Computed values

At the MACE-MPA-0 (machine-learned potential) level, LuZrFeGe2 in C2/m shows a unit cell volume of 358.4 Å³ and a number of formula units Z of 4.
At the HSE level, GaAl3N2P2 in P3m1 shows a unit cell volume (8 atoms) of 122.2 Å³ and a volume per atom of 15.27 Å³.
According to r2SCAN+U, ZnFeO2 in C2/m has a unit cell volume of 79.92 Å³, a number of formula units Z of 2 and a volume per atom of 9.990 Å³.
According to rev-vdW-DF2, Ge2C3 in R3m has a cell volume (hexagonal axes) of 340.9 Å³ and a number of atoms in the cell of 30.
According to DFT-LDA, CoNiSi2 in P4mm has a unit cell volume of 43.78 Å³ and a number of formula units Z of 1.
At the GGA-PBEsol level, AuCu2Sn in P-6m2 shows a conventional cell volume (4 atoms) of 69.15 Å³.
According to GGA-PBEsol, ZrTaTiWC4 in Cm has a cell volume V of 173.9 Å³, a number of formula units Z of 2 and a volume per atom of 10.87 Å³.
According to GGA-PBEsol, Nb2Pd3 in Immm has a volume of the unit cell of 155.2 Å³ and a number of formula units Z of 2.
At the r2SCAN+rVV10 level, TaI2Cl2 in Immm shows a cell volume V of 602.6 Å³ and a number of atoms in the cell of 20.
At the r²SCAN level, Cs2SrBr2Cl2 in I4/mmm shows a unit cell volume (Z = 2) of 580.7 Å³ and a volume per atom of 41.48 Å³.
According to GFN1-xTB (tight binding), Ti8CN7 in Cmmm has a unit cell volume (Z = 2) of 296.7 Å³ and a volume per atom of 9.272 Å³.
According to r²SCAN, Sc12In3Ga in P4/mmm has a volume of the conventional unit cell of 362.6 Å³ and a number of formula units Z of 1.
According to r²SCAN, PdAuPb4 in P4/nbm has a unit-cell volume of 300.8 Å³ and a number of atoms in the cell of 12.
At the GGA-PBEsol level, BiTe2 in P-1 shows a volume of the conventional unit cell of 206.7 Å³ and a number of formula units Z of 2.
According to rSCAN, ordered Ta0.75Nb0.25N in C2 has a cell volume of 173.6 Å³ and a number of atoms in the cell of 16.
At the r2SCAN+rVV10 level, NiTiB6N6F6 in P312 shows a volume of the unit cell of 406.8 Å³ and a number of atoms in the cell of 40.
At the WC level, MgHgSi2S6 in R3 shows a cell volume (hexagonal axes) of 560.7 Å³ and a number of atoms in the cell of 30.
At the PET-OMat-S (machine-learned potential) level, HoSe in I4/mmm shows a unit cell volume (4 atoms) of 94.02 Å³.
At the GGA-PBEsol level, Zr2TiVSi8 in P2 shows a unit cell volume (12 atoms) of 176.6 Å³.
According to r²SCAN, In4AsP3S8Se8 in C2 has a unit cell volume (Z = 2) of 1308 Å³.
At the r²SCAN level, HfAg2Zn9 in R-3m shows a unit cell volume (hexagonal axes) of 545.0 Å³ and a number of atoms in the cell of 36.
At the HISS level, Ca3MgGe6 in Pm shows a volume of the conventional unit cell of 264.4 Å³, a number of formula units Z of 1 and a volume per atom of 26.44 Å³.
According to GGA-PBEsol, TiO2 in P3221 has a volume of the conventional unit cell (Z = 3) of 177.3 Å³.
At the MACE-MPA-0 (machine-learned potential) level, AgAlO2 in P63/mmc shows a unit cell volume of 92.15 Å³ and a number of atoms in the cell of 8.